Computed values

Calculations on CaPdF5 (C2/c) with DFT-r2SCAN yield a unit cell volume (28 atoms) of 430.9 Å³.
Calculations on Cd$_2$Zn$_2$S$_3$Te (R3m, rhombohedral) with DFT-r2SCAN yield a cell volume V (hexagonal axes, 24 atoms) of 587.6 Å³.
With PET-OMat-S (machine-learned potential), we obtain for MgSc$_4$PtCu$_2$ (R$\bar{3}$m, rhombohedral) a cell volume V (hexagonal axes) of 449.8 Å³ and a number of atoms in the cell of 24.
With r2SCAN+U, we obtain for Rb$_2$CrI$_4$Br (I4mm, tetragonal) a volume of the conventional unit cell of 693.4 Å³, a number of formula units Z of 2 and a volume per atom of 43.34 Å³.